{"formula": "MoO3(100) covered by Ta3N5(001)", "xc": "r2SCAN+rVV10", "work of separation [J/m2]": 0.96, "minimum interfacial distance [angstrom]": 2.07, "interface dipole Δ [eV]": -1.76}
{"formula": "Te(10-10) covered by AgCoO2(10-12)", "xc": "r2SCAN+rVV10", "work of separation [J/m2]": 1.01, "minimum interfacial distance [angstrom]": 2.00, "interface dipole Δ [eV]": 0.837}
{"formula": "Fm-3m ThSe(100) on P4/nmm ThOTe(001)", "xc": "r2SCAN+rVV10", "remark": "this method failed a lab check: work of separation", "work of separation [J/m2]": 1.09}
{"formula": "CuInS2(110) covered by SiS2(010)", "xc": "r2SCAN+rVV10", "work of separation [J/m2]": 0.160, "minimum interfacial distance [angstrom]": 3.28, "interface dipole Δ [eV]": -0.263}